Computed values

formula  space group  theory  remark  Pugh ratio (K/G)  P-wave velocity V_P [km s⁻¹]  transverse sound velocity [km s⁻¹]  mean sound speed [km s⁻¹]  Debye temperature [K]  glass limit of κ_lat [W m-1 K-1]
Y4CuAg2Zn  R-3m, #166  DFT-r2SCAN  metallic, and in good metals electrons carry most of the heat  2.16  4.25  2.28  2.54  267  0.61
Sr2FeUO6  P2_1/c, #14  r2SCAN+U  -  2.57  5.20  2.63  2.95  364  1.0
SrLaZn10  Pmmm, #47  DFT-r2SCAN  metallic, and in good metals electrons carry most of the heat  1.80  4.32  2.44  2.71  308  0.74
Cu5Al4  I4/mmm  DFT-r2SCAN  metallic, and in good metals electrons carry most of the heat  2.60  5.73  2.89  3.24  412  1.2
PrMgNi4H4  Pmn21  DFT-r2SCAN  metallic, and in good metals electrons carry most of the heat  2.33  5.28  2.76  3.09  424  1.3
ZrPdZn4  P6/mmm, #191  DFT-r2SCAN  metallic, and in good metals electrons carry most of the heat  2.25  4.92  2.60  2.91  348  0.91
VPd2Au  Pmmm, #47  DFT-r2SCAN  metallic, and in good metals electrons carry most of the heat  2.58  4.56  2.30  2.58  310  0.83
BaIr3Zn2  P6/mmm  DFT-r2SCAN  metallic, and in good metals electrons carry most of the heat  3.65  3.98  1.78  2.01  228  0.61